HfPtS4 [P1] by rev-vdW-DF2 → atomic volume 20.6 Å^3/atom
Ga9Pd2Yb3(011) slab [Immm], outermost layer a half-occupied layer of Ga, subsurface Ga and Yb and, on the other side, outermost layer a half-occupied layer of Ga, subsurface YbGa by DFT (r2SCAN) → surface energy averaged over both terminations 1.17 J m⁻², average isotropic surface stress (positive = tensile) 0.7 N/m
O12S3Sn2 [R-3] by DFT (r2SCAN) → formation energy from the elements -1.45 eV atom⁻¹
ordered Sr0.2Ca0.8Se [C2/m] by r2SCAN+rVV10 → highest lattice vibrational frequency 260 cm^-1, maximum ωLO(Γ) 260 cm^-1, DOS-weighted average phonon frequency ωav 147 cm^-1, Debye characteristic temperature from the first moment of the phonon spectrum 282 K, largest gap in the phonon spectrum 0 cm^-1, zero-point vibrational energy (ZPVE) 27.4 meV/atom
Ge3WY [P6_3/mmc] by DFT (r2SCAN) → atomic volume 18.9 Å^3/atom
LiGa(BO3)(OH)·H2O [Cc] by r2SCAN + SOC → electronic band gap at the r2SCAN+SOC level 5.22 eV
Al2GeO7Sr2 [P2_1] by DFT (r2SCAN) → C11 155 GPa, C12 58.3 GPa, C13 57.5 GPa, C22 186 GPa, C23 74.6 GPa, C33 184 GPa
CuNa2P [Cmcm], n-type carriers by HSE06 + SOC → peak thermoelectric power factor per relaxation time at 300 K 8.5 ×10¹⁰ W/(m K² s), peak thermoelectric power factor per relaxation time at 600 K 29 ×10¹⁰ W/(m K² s), peak thermoelectric power factor per relaxation time at 900 K 53 ×10¹⁰ W/(m K² s)
AgMg2InS4 [I-42m], In vacancy by r2SCAN with HSE06 band edges (remark: further charges may be stable) → (2-/3-) CTL above the VBM 2.50 eV, (2-/3-) CTL below the CBM 0.32 eV
ordered Cs0.25Rb0.75HSe [P1] by DFT-PBEsol → lowest ω_opt(Γ) (< 0 if imaginary) 21.87 cm^-1, direction-averaged optical dielectric constant 3.203, polarization-averaged long-wavelength refractive index 1.790
monolayer ZrS3 on Sn(101) by r2SCAN+rVV10 → work of adhesion W_adh for rigid separation 0.348 J m⁻², vertical distance between the monolayer and the surface 3.15 angstrom, contact work function 4.33 eV, change in vacuum level upon adsorption of the 2D material 0.434 eV
In3Ir2PdY3 [P-62m] by DFT (r2SCAN) → computed band gap Eg 0.00 eV
I8In4LaNa [I-4] by DFT (r2SCAN) → total magnetic moment per atom 0.00 μB/atom
RhTa [Pm-3m] by MGGAC → near-Fermi-level density of states (DOS, window half-width ≈ 0.2 eV) 1.404 states/eV per atom, mean Fermi speed 4.415 10⁵ m/s
CuNi5Sb2 [I4/mmm] by DFT (r2SCAN) → absorptive part of the interband relative permittivity at 3 eV 9.8, absorptive part of the interband relative permittivity at 5 eV 8.6
C2H4CuN8O2 [P-1] by r2SCAN+rVV10 and HSE06 → ωLO,max 3378 cm^-1
TiW [Amm2] by PBEsol + SOC → superconducting gap Δ 0.51 meV, superconducting gap spread 29 %, London penetration length 60 nm, superconducting coherence length 78 nm, electronic heat capacity coefficient renormalised by electron-phonon coupling 8.7 mJ/(K² mol of formula units), density of states at the Fermi level for both spins 1.15 per eV per atom
CoGa2 [P4/mmm] by the RPA on a reaction (on r2SCAN's orbitals) → energy released on reaction with solid S (RPA) 1.36 eV per S atom
HgO6RuSr2 [C2/m], with the lattice vectors of Sr2RuZnO6 by DFT (r2SCAN) → lowest ω_opt(Γ) (< 0 if imaginary) -101.5 cm^-1
ordered Sc0.125Ga0.875N [Cm], Mg(Sc) center, optimal growth conditions for forming the defect by r2SCAN with HSE06 band edges (remark: further charges may be stable) → formation energy at the VBM for charge state -1 1.54 eV
Br6CeKTl2 [P2_1/c] by r2SCAN+U → absolute local spin moment on Ce including SOC 1.00 μB, total spin magnetization with SOC 0.99 μB per formula unit
GePdS3 [C2/m], Bi(Ge) center, substitution level 1/6 by r2SCAN+rVV10 → lattice parameter a 14.49 angstrom, lattice parameter b 3.487 angstrom, lattice parameter c 9.100 angstrom, mean distance between the dopant and its 4 nearest neighbours 2.619 angstrom, volume change per atom 2.435 %
AlIn2Sb3 [I-4m2] by hybrid DFT (HSE06) → computed band gap Eg 0.94 eV
Ge(001) covered by ZrMo2 by r2SCAN with HSE06 band edges (remark: this method failed its lab check) → Ec − EF at the interface 0.49 eV, EF − Ev at the interface 0.16 eV
AgY2 [Cmcm] by DFT (r2SCAN) → main component Vzz of the EFG tensor at Ag -3.35 ×10²¹ V/m², Ag quadrupolar asymmetry parameter ηQ 0.11
La2Pd4Si3Zn [P-4m2] by DFT (r2SCAN) → ħω_p (intraband, unscreened) 4.06 eV, minimum unscreened plasma energy over polarizations 3.10 eV, first (lowest) plasmon energy 13.85 eV, plasmonic quality factor −ε1/ε2 at 633 nm 0.15, solar-weighted absorptance of an optically thick sample 40 %, T_lum (film thickness 10 nm) 35 %
CuNiSi2Zr [I-4m2], under uniaxial strain of +2.4% in the [100] direction by DFT (r2SCAN) → lowest ω_opt(Γ) (< 0 if imaginary) 152.2 cm^-1
AsBi3O7 [C222_1] by DFT (r2SCAN) → nearest-neighbour As–O distance 1.80 angstrom, nearest-neighbour Bi–O distance 2.27 angstrom
Fe13Ir3 [P4/mmm] by DFT (r2SCAN) → C11 284 GPa, C12 167 GPa, C13 161 GPa, C33 305 GPa, C44 122 GPa, C66 114 GPa
LiNO3 [R-3c] by WC → orientationally averaged effective hole mass (harmonic average) 3.550 m_e
D022 TaNi3 [I4/mmm] by HISS → near-Fermi-level density of states (DOS, window half-width ≈ 0.2 eV) 0.242 states/eV per atom, mean Fermi speed 6.811 10⁵ m/s
CaFeOS [Cmc2_1] by DFT-PBEsol → formation energy from the elements -1.67 eV atom⁻¹